Computed values

compound, space group, system, method, remark, result
ferroelectric orthorhombic HfO2, -, Zr-vacancy pair (Zr_Hf–v_Hf), DFT-HSE06, Zr_Hf–v_Hf(0) has rearranged away from the named sites; the host may rearrange around Zr_Hf–v_Hf(0); Zr_Hf–v_Hf can rearrange into a lower defect; v_Hf(0) can rearrange into a lower defect; the host may rearrange around v_Hf(0); v_Hf can rearrange into a lower defect, binding energy (positive if they attract) (Zr_Hf(0) + v_Hf(0) → Zr_Hf–v_Hf(0)) 0.04 eV
α-Al2O3, "R-3c, #167", C-Zn pair (C_Al–Zn_Al), PBE0, -, binding energy (positive if they attract) (C_Al(+2) + Zn_Al(+1) → C_Al–Zn_Al(+3)) 0.51 eV; binding energy (positive if they attract) (C_Al(+2) + Zn_Al(0) → C_Al–Zn_Al(+2)) 0.85 eV; binding energy (positive if they attract) (C_Al(+1) + Zn_Al(0) → C_Al–Zn_Al(+1)) 0.90 eV; binding energy (positive if they attract) (C_Al(+1) + Zn_Al(-1) → C_Al–Zn_Al(0)) 0.81 eV; binding energy (positive if they attract) (C_Al(0) + Zn_Al(-1) → C_Al–Zn_Al(-1)) 0.37 eV; binding energy (positive if they attract) (C_Al(-1) + Zn_Al(-1) → C_Al–Zn_Al(-2)) -0.03 eV